Calculated properties

Within r2SCAN with HSE06's shift, amorphous In55Zn39Ga6 oxide (remark: a learned potential made the glass) is found to have a refractive index at 633 nm of 2.125.